| crystal | space group | theory | result |
|---|---|---|---|
| SiGe | Cc | CHGNet 0.3.0 (machine-learned potential) | unit cell volume 706.6 Å³; number of formula units Z 16 |
| AuAg3In4 | P3m1 | PET-OMat-S (machine-learned potential) | unit cell volume (8 atoms) 173.4 Å³ |
| CsNi2Cu2Se2 | Cmmm | GGA-PBE | conventional cell volume 281.7 Å³; number of atoms in the cell 14; volume per atom 20.12 Å³ |
| Hf2Ta3C5 | R-3m | SevenNet-l3i5 (machine-learned potential) | cell volume (hexagonal axes) 351.9 Å³; number of formula units Z 3 |
| CaNpZrO6 | P-31c | r2SCAN meta-GGA | cell volume 260.6 Å³; number of formula units Z 2 |
| Be2SnGeP4 | I-4 | HSE06 hybrid DFT | unit cell volume 296.0 Å³; number of formula units Z 2 |
| NiF3 (nickel trifluoride) | Pm-3m | MS1 | conventional cell volume 51.80 Å³; number of atoms in the cell 4 |
| TiCo7 | Fm-3m | r2SCAN meta-GGA | unit cell volume 362.2 Å³; number of formula units Z 4 |
| Yb7Ni4InGe12 | P4/m | r2SCAN meta-GGA | unit cell volume (Z = 1) 447.4 Å³; volume per atom 18.64 Å³ |
| Ca3Au3PbAs2 | P-62m | r2SCAN meta-GGA | volume of the conventional unit cell 202.8 Å³; number of atoms in the cell 9; volume per atom 22.53 Å³ |
| Fe2NiB | Pnma | GGA-PBEsol | cell volume 149.1 Å³; number of atoms in the cell 16 |
| HgZnC4N4S4 | I-4 | r2SCAN+SOC | cell volume V 569.5 Å³; number of atoms in the cell 28 |
| Sc2RuCu | P4/mmm | r2SCAN meta-GGA | cell volume V 66.84 Å³; number of formula units Z 1 |
| Ba2CoNaN | P4/mmm | DFT-LDA | cell volume (5 atoms) 116.0 Å³; volume per atom 23.21 Å³ |
| Sr4Y2(Se2)(P2Se6)Se4 | P21 | r2SCAN meta-GGA | unit-cell volume 2441 Å³; number of atoms in the cell 80; volume per atom 30.51 Å³ |
| WOsGe | Pnma | r2SCAN meta-GGA | unit-cell volume (12 atoms) 178.9 Å³ |
| Ga3AlN3P | R3m | GGA-PBEsol | cell volume (hexagonal axes, Z = 3) 315.3 Å³ |
| Li2BaMgAsPO8 | P3 | PBEsol+D3 | volume of the conventional unit cell (14 atoms) 159.9 Å³; volume per atom 11.42 Å³ |
| LaYSc2O6 | R3 | GGA-PBEsol | conventional cell volume (hexagonal axes) 428.6 Å³; number of formula units Z 3; volume per atom 14.29 Å³ |
| La8Ru2In | C2/m | r2SCAN meta-GGA | unit cell volume (22 atoms) 698.5 Å³ |
| Zr2MoPt | Fm-3m | DFT-LDA | cell volume (16 atoms) 277.4 Å³ |
| Ca2Ag8BiSb | P-4m2 | GGA-PBEsol | cell volume 245.9 Å³; number of atoms in the cell 12; volume per atom 20.49 Å³ |
| ZrGa2Al | P4/mmm | DFT-LDA | unit cell volume (4 atoms) 65.22 Å³ |
| RbKPdTe2 | Imm2 | r2SCAN+rVV10 | unit-cell volume (Z = 2) 355.5 Å³; volume per atom 35.55 Å³ |